* NaLiCa2Cl6 (space group R3): r2SCAN, at 0 K, by one route P_s 21.5 μC cm⁻²
* AgBiSeS (space group Cmc21): r2SCAN+D4, at 0 K, by one route P_s 45.3 μC cm⁻²
* Na3MoO3F3 (space group R3): r2SCAN, at 0 K, by one route P_s 64.3 μC cm⁻² [experimental value: Na3MoO3F3 (phase not stated): spontaneous polarisation = 0.02 μC/cm² (ceramic, 298 K, sample of insufficiently high density)]